First-principles data

With r2SCAN, we obtain for Ba3Ir2Si4 [C2/m] a reflectance (450 nm) of 35 %, a reflectance (550 nm) of 37 %, a reflectance (633 nm) of 39 % and a reflectance (650 nm) of 41 %.
Calculations on BaCaY4O8 [F-43m] with r2SCAN yield a hole mass (harmonic mean over directions) of 1.810 m_e, a shear modulus (Hill average) of 39.57 GPa, a Young's modulus (Hill average) of 106.5 GPa, an elastic constant C11 of 151.1 GPa and an elastic constant C12 of 97.36 GPa.